Computed values

Formula, Space group, Case, Functional, Result
NaUGeO5, C2/c, -, r2SCAN+U, principal EFG component Vzz at the Na site 1.37 ×10²¹ V/m²; asymmetry parameter η of the Na EFG tensor 0.68; absolute value of eQV_zz/h at the sodium nucleus 3.45 MHz; highest Na NQR frequency 1.85 MHz; principal EFG component Vzz at the Ge site -2.00 ×10²¹ V/m²; asymmetry parameter η of the Ge EFG tensor 0.91
MgSiO3 post-perovskite, Cmcm, holes, HSE06+SOC, peak thermoelectric power factor per relaxation time at room temperature 33 ×10¹⁰ W/(m K² s); peak thermoelectric power factor per relaxation time at 600 K 77 ×10¹⁰ W/(m K² s); peak thermoelectric power factor per relaxation time at 900 K 99 ×10¹⁰ W/(m K² s)
CdHgS2, Pna21, +0.75% biaxial strain in the (001) plane, r2SCAN, electron band mass 0.09 m_0
SrTe2, I4/mcm, -, r2SCAN, G 21 GPa; modulus of elasticity 52 GPa